LDA predicts that K₂Li₂SeTe (P4mm) has a unit cell volume of 149.6 Å³ and a number of atoms in the cell of 6.

SevenNet-0 (machine-learned potential) gives Mo₈TaZr₃ (R3m) a volume of the unit cell (hexagonal axes, 36 atoms) of 654.8 Å³.

SevenNet-l3i5 (machine-learned potential) predicts that As₂CuTb (P4/nmm) has a unit cell volume (Z = 2) of 151.7 Å³.

MACE-MPA-0 (machine-learned potential) predicts that Ba₃N₃W (Cmcm) has a cell volume V (28 atoms) of 647.8 Å³.

HSE06 gives ZnSb2O4 (P42/mbc) a unit cell volume of 442.1 Å³ and a number of formula units Z of 4.

r2SCAN gives CdNaP (P6₃/mmc) a volume of the conventional unit cell (Z = 2) of 135.4 Å³ and a volume per atom of 22.57 Å³.

r2SCAN predicts that Ca₃N₃Ni₄Si₄ (I4/mmm) has a cell volume V (28 atoms) of 386.1 Å³ and a volume per atom of 13.79 Å³.

PBEsol gives TaNb3P8 (P1) a conventional cell volume of 187.2 Å³ and a number of formula units Z of 1.

HSE06 gives CrO₂₄Pb₈Ti₇ (Pm3̄m) a unit-cell volume (40 atoms) of 479.2 Å³ and a volume per atom of 11.98 Å³.

r2SCAN gives LaInIrO6 (P-31c) a unit cell volume of 256.9 Å³ and a number of formula units Z of 2.

RPBE predicts that Ca3Hf3Al2C2 (P-4m2) has a volume of the unit cell of 211.3 Å³ and a number of atoms in the cell of 10.

r2SCAN predicts that B2 BeTi has a volume of the unit cell (Z = 1) of 25.10 Å³ and a volume per atom of 12.55 Å³.